First-principles data

Pt4CuAl3 in P2/m was studied in EAM (force field) (remark: doubtful: it relaxed to a cell whose proportions differ from the given one's by over 8%), where its volume of the unit cell equals 116.7 Å³ and its number of atoms in the cell equals 8.
Within r2SCAN+D3(BJ), antimony phosphide in P-1 is found to have a volume of the unit cell of 101.6 Å³, a number of atoms in the cell of 4 and a volume per atom of 25.41 Å³.
Mn₂Cu₂GeSb in Pmm2 was studied in PBEsol, where its volume of the unit cell (6 atoms) equals 87.98 Å³.
Within r2SCAN+D3(BJ)+SOC, TaSn₃S₂Se₆ in P2/m is found to have a volume of the unit cell of 300.0 Å³, a number of formula units Z of 1 and a volume per atom of 25.00 Å³.